Ag3YS2Cl2 [R-3m, No. 166] by r²SCAN => total magnetic moment per formula unit 0.00 Bohr magnetons
Al6Zn8Pd16NbLi [Fm-3m, No. 225] by r²SCAN => total magnetic moment per formula unit 0.00 Bohr magnetons
florenskyite (FeTiP) by r²SCAN => total magnetic moment per formula unit 0.00 Bohr magnetons
SnWO4 (tin tungstate) [Pnna, No. 52] by r2SCANh => total magnetic moment per formula unit 0.00 Bohr magnetons